{"compound": "diamond cubic Si", "space_group": "Fd-3m", "system": "Ga on Si's site next to Sn on Si's site", "method": "hybrid DFT (HSE06)", "remark": "at or just beyond a band edge in HSE06", "(0/+1) defect level below the bottom of the conduction band [eV]": 1.11}
{"compound": "Mg2NbN3", "space_group": "C2/c", "system": "titanium substituting for niobium (Ti_Nb)", "method": "r²SCAN with HSE06 band edges", "remark": "further charges may be stable", "(−1/0) defect level below the bottom of the conduction band [eV]": 2.25}
{"compound": "BaZn2(AsO4)2", "space_group": "P21/c", "system": "chromium substituting for zinc (Cr_Zn), crystallographic site 4e, x/a = 0.08, y/b = 0.69, z/c = 0.06", "method": "r²SCAN with HSE06 band edges", "remark": "further charges may be stable", "(+2/+3) defect level below the bottom of the conduction band [eV]": 5.12, "(+1/+2) defect level above the top of the valence band [eV]": 2.01, "(+1/+2) defect level below the bottom of the conduction band [eV]": 3.19, "(0/+1) defect level above the top of the valence band [eV]": 3.54, "(0/+1) defect level below the bottom of the conduction band [eV]": 1.66}
{"compound": "Ag2VO2(AsO4)", "space_group": "P-1", "system": "Si on V's site", "method": "r²SCAN with HSE06 band edges", "(0/+1) defect level below the bottom of the conduction band [eV]": 2.68, "(−1/0) defect level below the bottom of the conduction band [eV]": 1.59}
{"compound": "indium tellurate (In2TeO6)", "space_group": "P321", "system": "nitrogen substituting for oxygen (N_O), 6g site at (0.09, 0.21, 0.22)", "method": "r²SCAN with HSE06 band edges", "(+2/+3) defect level below the bottom of the conduction band [eV]": 2.53, "(−1/0) defect level above the top of the valence band [eV]": 2.53, "(−1/0) defect level below the bottom of the conduction band [eV]": 0.56}
{"compound": "rhombohedral dysprosium oxide fluoride", "system": "dysprosium-site vacancy (V_Dy)", "method": "r²SCAN with HSE06 band edges", "remark": "4f levels left out", "(+2/+3) defect level below the bottom of the conduction band [eV]": 6.07, "(+1/+2) defect level above the top of the valence band [eV]": 1.02, "(+1/+2) defect level below the bottom of the conduction band [eV]": 5.64, "(0/+1) defect level above the top of the valence band [eV]": 1.84, "(0/+1) defect level below the bottom of the conduction band [eV]": 4.82}
{"compound": "ordered CaGe0.5Si0.5N2", "space_group": "I-4", "system": "aluminum substituting for germanium (Al_Ge)", "method": "r²SCAN with HSE06 band edges", "(+2/+3) defect level below the bottom of the conduction band [eV]": 5.00, "(−1/0) defect level above the top of the valence band [eV]": 0.89, "(−1/0) defect level below the bottom of the conduction band [eV]": 4.12}
{"compound": "Al4B6O15", "space_group": "R3", "system": "boron interstitial (B_i)", "method": "hybrid DFT (HSE06)", "remark": "further charges may be stable", "(+1/+3) defect level below the bottom of the conduction band [eV]": 5.23, "(−1/0) defect level above the top of the valence band [eV]": 4.72, "(−1/0) defect level below the bottom of the conduction band [eV]": 3.04}
{"compound": "Ba2InGaO5", "space_group": "Imma", "system": "fluorine substituting for oxygen (F_O), 8g site at (0.25, 0.01, 0.25)", "method": "r²SCAN with HSE06 band edges", "remark": "further charges may be stable", "(0/+1) defect level below the bottom of the conduction band [eV]": 0.02}
{"compound": "Ba2OSe", "space_group": "Pmn21", "system": "Co on Ba's site, site 2a at 0 0.07 0", "method": "r²SCAN+rVV10 with HSE06 band edges", "remark": "further charges may be stable", "(+1/+2) defect level below the bottom of the conduction band [eV]": 2.83, "(0/+1) defect level above the top of the valence band [eV]": 0.41, "(0/+1) defect level below the bottom of the conduction band [eV]": 2.49, "(−1/0) defect level above the top of the valence band [eV]": 1.76, "(−1/0) defect level below the bottom of the conduction band [eV]": 1.14}
{"compound": "CsSb(PO4)2", "space_group": "P-3", "system": "oxygen-site vacancy (V_O), 2d site at (1/3, 2/3, 0.15)", "method": "r²SCAN with HSE06 band edges", "remark": "further charges may be stable", "(+1/+2) defect level below the bottom of the conduction band [eV]": 3.54, "(0/+1) defect level above the top of the valence band [eV]": 2.24, "(0/+1) defect level below the bottom of the conduction band [eV]": 3.00}
{"compound": "TaVO5", "space_group": "P21/c", "system": "nitrogen substituting for oxygen (N_O), crystallographic site 4e, x/a = 0.2, y/b = 0.25, z/c = 0.37", "method": "r²SCAN with HSE06 band edges", "(+2/+3) defect level below the bottom of the conduction band [eV]": 2.53}
{"compound": "Sr3WN4", "space_group": "Pmn21", "system": "niobium substituting for tungsten (Nb_W)", "method": "DD-RSH-CAM", "(+2/+3) defect level below the bottom of the conduction band [eV]": 3.58, "(0/+2) defect level above the top of the valence band [eV]": 0.90, "(0/+2) defect level below the bottom of the conduction band [eV]": 2.91, "(−1/0) defect level above the top of the valence band [eV]": 1.29, "(−1/0) defect level below the bottom of the conduction band [eV]": 2.53}
{"compound": "Sr3BN3", "space_group": "P4/mmm", "system": "sulfur substituting for nitrogen (S_N), 1c lattice site at (0.5, 0.5, 0) in reduced coordinates", "method": "r²SCAN with HSE06 band edges", "remark": "further charges may be stable", "(0/+1) defect level below the bottom of the conduction band [eV]": 0.01}